First-principles data

compound, symmetry, case, theory, remark, result, measured
Sn2SiGe3, Imm2, -, r²SCAN, -, DOS within ~0.2 eV of EF 0.037 states/eV per atom, -
HfPtS3Te, P3m1, -, rev-vdW-DF2, doubtful: the gap is so narrow that the bands may be crossed or inverted, computed band gap 0.11 eV, -
FeV3(PO4)6, R3, -, r²SCAN+U, without LO-TO splitting, top zone-centre optical mode 1245 cm-1, -
HfSbS, C2/m, -, r²SCAN, -, reflectance dip wavelength 720 nm; reflectivity at the dip wavelength 42 %, -
LiBO2, P21/c, -, r²SCAN, -, elastic shear modulus 36.7 GPa; Young's modulus 91.9 GPa; Poisson coefficient 0.25; mass density 2.24 g/cm³; bulk modulus (K) 33.9 GPa; elastic anisotropy (universal index) 12, density = 2.18 g/cm³
non-crystalline Ta0.64Si0.19Te0.17O2.32, -, -, r²SCAN+rVV10, a learned potential made the glass, ρ 6.144 g/cm³; Young's modulus 71.071 GPa; mean cation coordination number 4.962; average nearest-neighbor bond length 1.896 Å; formation energy -2.702 eV atom⁻¹, -
Sr7CaCo4Fe4O24, R3m, -, HSE, -, computed band gap 0.00 eV, -
C7H7ClO4, P-1, -, r²SCAN+rVV10 shifted to the HSE06 gap, -, direct absorption onset at α = 1 μm⁻¹ 3.80 eV; computed absorption onset relative to the band gap 0.18 eV; direct absorption onset at α = 10 μm⁻¹ 3.93 eV; 589 nm absorption coefficient due to k-conserving transitions 0.00 per μm; ideal PCE at 0.5 μm absorber thickness (direct transitions only) 0.3 %, -
LaMg2Ag4, I4/mmm, -, r²SCAN, -, main component Vzz of the EFG tensor at La -1.74 ×10²¹ V/m²; asymmetry parameter η of the La EFG tensor 0.00; La quadrupolar coupling magnitude 8.66 MHz; highest La NQR frequency 1.86 MHz; main component Vzz of the EFG tensor at Mg 0.10 ×10²¹ V/m²; asymmetry parameter η of the Mg EFG tensor 0.00, -
AgOF, P-1, -, r²SCAN, -, density-of-states mass of conduction electrons 2.6 m_e; effective density of states in the conduction band at 300 K 1.1e+20 cm^-3; energy separation to the next conduction band of the same spin 0.39 eV; hole effective mass mp* 1.4 m_e; mdh* 3.5 m_e; NV (300 K) 1.6e+20 cm^-3, -
wurtzite GaSb, P63mc, -, r²SCAN and r²SCAN+rVV10, -, maximum polar LO phonon wavenumber 235 cm-1, "GaSb (zincblende, F-43m): zone-centre LO phonon = 237 cm⁻¹ (298 K)"
ZrS3 (zirconium trisulphide), P21/m, "P_S, 2e (0.03, 0.25, 0.83), under optimal growth conditions for forming this defect", r²SCAN+rVV10 with HSE06 band edges, -, "defect formation energy ΔHD,q (q = +3, EF = EV) -0.16 eV; defect formation energy ΔHD,q (q = +2, EF = EV) 0.04 eV; defect formation energy ΔHD,q (q = +1, EF = EV) 0.52 eV; defect formation energy ΔHD,q (q = 0, EF = EV) 1.52 eV; defect formation energy ΔHD,q (q = -1, EF = EV) 2.79 eV", -
In4Sn3O12, P1, O_i, HSE, further charges may be stable, (+2/+3) defect level above the top of the valence band 0.31 eV; (+2/+3) defect level below the bottom of the conduction band 2.43 eV; (0/+2) defect level above the top of the valence band 0.87 eV; (0/+2) defect level below the bottom of the conduction band 1.87 eV; (−2/0) defect level above the top of the valence band 2.28 eV; (−2/0) defect level below the bottom of the conduction band 0.46 eV, -
NiAu2, Cmmm, Cmmm order, MACE-MPA-0 (machine-learned potential), -, bulk modulus B 143 GPa, -
LiBi2IrO6, P21/c, -, r²SCAN, -, splitting between the top valence band and the next same-spin band 0.00 eV, -
BaCa4Te5, C2/m, electron transport, r²SCAN + spin-orbit coupling, -, absolute Seebeck coefficient S(T = 300 K) at doping level N = 1e+18 cm⁻³ -485 μV K⁻¹; absolute Seebeck coefficient S(T = 300 K) at doping level N = 1e+19 cm⁻³ -291 μV K⁻¹; absolute Seebeck coefficient S(T = 300 K) at doping level N = 1e+20 cm⁻³ -120 μV K⁻¹; absolute Seebeck coefficient S(T = 300 K) at doping level N = 1e+21 cm⁻³ -28 μV K⁻¹, -
MnFePt2, Cmmm, -, r²SCAN, -, E_form -0.52 eV atom⁻¹, -
Ca3Mo2O7(110) surface, Cc, "terminated by O (out of CaO), with Ca (out of CaO) and MoO2 beneath, from the bulk band edges", HSE, -, conduction band minimum below the vacuum level 2.22 eV, -
TiVMoTe6, Cm, -, vdW-DF-C09, -, E_form -0.39 eV atom⁻¹, -
GaGeO3, P-31m, at 300 K, r²SCAN, -, frequency below which phonons contribute 50% of κL in 100 nm grains 97 cm-1; frequency below which phonons contribute 90% of κL in 100 nm grains 218 cm-1, -
Na3Ag3CuF8, C2/m, -, r²SCAN, -, magnetization 0.055 T, -
BaLaRh2In4, Amm2, -, r²SCAN, -, imaginary part of the dielectric constant due to interband transitions at 3 eV 13; imaginary part of the dielectric constant due to interband transitions at 5 eV 6.9, -
Sr2RhGa6, -, "(10-10) slab, about 10 Å thick, orientation given in the ordered crystal's axes, with aluminum in place of the outermost gallium", r²SCAN, -, DOS within ~0.2 eV of EF 0.415 states/eV per atom, -
MgZnO2, Pna21, electron transport, r²SCAN + spin-orbit coupling, -, absolute Seebeck coefficient S(T = 600 K) at doping level N = 1e+18 cm⁻³ -435 μV K⁻¹; absolute Seebeck coefficient S(T = 600 K) at doping level N = 1e+19 cm⁻³ -242 μV K⁻¹; absolute Seebeck coefficient S(T = 600 K) at doping level N = 1e+20 cm⁻³ -87 μV K⁻¹, -
KMgVBr6, C2/c, -, r²SCAN+U+rVV10 shifted to the HSE06 gap, -, computed absorption onset relative to the band gap 0.07 eV; direct absorption onset at α = 10 μm⁻¹ 4.57 eV; 589 nm absorption coefficient due to k-conserving transitions 0.00 per μm; ideal PCE at 0.5 μm absorber thickness (direct transitions only) 6.7 %, -
NiMnNp2S5, Cmc21, -, r²SCAN, -, "Ni 3d orbital occupancy per atom 8.6; nickel 3d band centre (filled states only, Fermi level at zero) -2.49 eV; Mn 3d orbital occupancy per atom 5.3; manganese 3d band centre (filled states only, Fermi level at zero) -3.38 eV; Np 6d orbital occupancy per atom 2.1; Np 5f orbital occupancy per atom 4.1", -
Ba4Au3, C2/m, -, r²SCAN, -, mean Bader charge on barium atoms 1.09 e; mean Bader charge on gold atoms -1.45 e, -
ZrTiCS, P-6m2, -, r²SCAN, -, shortest Ti–C distance 2.19 Å; shortest Zr–C distance 2.30 Å; shortest Ti–S distance 2.54 Å; shortest Zr–S distance 2.67 Å, -
Sb2SeS2, R-3m, -, r²SCAN+rVV10, -, energy above the ground-state hull 76 meV/atom; cohesive energy per atom 3.12 eV atom⁻¹; mass density 5.07 g/cm³; spin-orbit-corrected formation energy per atom -0.222 eV atom⁻¹, -
La3GeI3, I4132, -, r²SCAN+rVV10, -, bulk modulus B 35 GPa, -
Ca2InSi, Amm2, -, r²SCAN, -, DOS at the Fermi level 0.24 per eV per atom, -
NdAgP4O12, P21/c, -, r²SCAN, -, mean Bader charge on silver atoms 0.76 e; mean Bader charge on neodymium atoms 2.42 e; mean Bader charge on phosphorus atoms 3.88 e; mean Bader charge on oxygen atoms -1.56 e, -